DFT results

a-Si₀.₅₅Ta₀.₄₅O₁.₁₄N₀.₇₃ by DFT (r2SCAN) (remark: a learned potential made the glass) → form. energy -2.087 eV/atom
In₂Mg₂SrZn₂ in No. 166 by DFT (r2SCAN) → zz component of the In electric-field-gradient tensor in its principal axis system 1.26 ×10²¹ V/m², η_Q(In) 0.00, magnitude of C_Q(In) 23.5 MHz, max. NQR freq. (In) 3.92 MHz
Co₂Ir in No. 191 by DFT (r2SCAN) → DOS at E_F with SOC 0.74 per eV per atom, SOC-corrected cohesive energy 5.17 eV/atom
Zr₂Cu/GaSb(001) interface by DFT (r2SCAN) → interfacial energy -0.56 J/m2
SrY2Te4 in Cmcm by r2SCAN+rVV10 → elastic constant C44 15.1 GPa, elastic constant C55 20.6 GPa, elastic constant C66 34.2 GPa
Be(H2PO2)2 in P41212 by r2SCAN+rVV10 and r2SCAN → elastic constant C11 38.5 GPa, elastic constant C12 25.5 GPa, elastic constant C13 17.5 GPa, elastic constant C33 24.8 GPa, elastic constant C44 14.5 GPa, elastic constant C66 9.2 GPa
AcLi₂NaP₂ in No. 164 by DFT (r2SCAN) → lowest optical phonon frequency at Γ (imaginary shown as negative) 98.92 cm-1, relative permittivity ε_r (electronic contribution, averaged over directions) 8.321, static refractive index n(0) averaged over directions 2.885
As₄CdGe₂Mg in No. 82, 600 K by r2SCAN+rVV10 → phononic part of the thermal conductivity for heat flow along the crystallographic a axis 3.9 W/m-K, b-direction phonon thermal conductivity k_ph 3.9 W/m-K, lattice thermal conductivity along the c axis 3.6 W/m-K
BaGaNdO₇Zn₃ in No. 186 by DFT (r2SCAN) → energy separation between the two highest valence bands 0.00 eV
Ba2Ti7O16 in R-3 by DFT (r2SCAN) (remark: has imaginary modes; without LO-TO splitting) → maximum zone-center phonon frequency (no LO-TO splitting) 763 cm-1
P-43m Cu3TaSe4(100) on I4/mmm SrO2(001) by r2SCAN+rVV10 with HSE06 band edges → valence band offset of Cu₃TaSe₄ with respect to SrO₂ 1.32 eV, conduction band offset of Cu₃TaSe₄ with respect to SrO₂ -0.99 eV
CRu₇ in No. 166 by DFT (r2SCAN) → ρ_calc 11.77 g cm⁻³, signed distance to the hull of all other phases (positive above) 90 meV/atom, cohesive energy E_c 6.37 eV/atom, electronic DOS g(E_F) 0.69 per eV per atom
Fe7Al in I4/mmm by DFT (PBEsol) → electronic mean free path λ at T = 300 K weighted by contribution to the current 3.3 nm, conductivity spin polarization (σ_maj − σ_min)/(σ_maj + σ_min) 7 %
LiV₄Zn₃ in No. 12 by DFT (r2SCAN) → ρ_calc 6.28 g cm⁻³, signed distance to the hull of all other phases (positive above) 67 meV/atom, cohesive energy E_c 3.12 eV/atom, electronic DOS g(E_F) 0.58 per eV per atom
Hf₂Sc₂Zr₅ in No. 12 by DFT (r2SCAN) → shear modulus 34.2 GPa, modulus of elasticity 90.2 GPa, Poisson ratio (ν) 0.32, ρ_calc 7.14 g cm⁻³, bulk modulus under hydrostatic loading 82.1 GPa, universal elastic anisotropy index 1.1
CoTa₃ in No. 123 by hybrid DFT (HSE06) (remark: without LO-TO splitting) → maximum zone-center phonon frequency (no LO-TO splitting) 217 cm-1